## GeI2Sr4Te in P2/m, monoclinic
HSE results
unit cell volume (8 atoms): 313.7 Å³

## Hf2S4Te2Zr in P3m1, trigonal
rVV10 results
unit cell volume: 229.9 Å³
number of atoms in the cell: 9

## AsC2PTiV3 in Cm, monoclinic
r²SCAN results
unit cell volume (32 atoms): 375.5 Å³

## InMgSi2Te6 in R3, rhombohedral
r2SCAN+rVV10 results
unit cell volume (hexagonal axes, 30 atoms): 915.0 Å³

## Al3As5GaIn2Sb in Cm, monoclinic
r²SCAN results
unit cell volume: 614.9 Å³
number of formula units Z: 2

## As7Te7Cl6F in R3
r2SCAN+rVV10 results
unit cell volume (hexagonal axes, Z = 3): 1687 Å³
volume per atom: 26.77 Å³

## GeO8Pb2Si in Cmm2, orthorhombic
SevenNet-l3i5 (machine-learned potential) results
unit cell volume (24 atoms): 278.6 Å³

## Na2Se4SiZn in I-42m, tetragonal
PET-MAD-S 1.6 (machine-learned potential) results
unit cell volume (Z = 2): 418.2 Å³
volume per atom: 26.14 Å³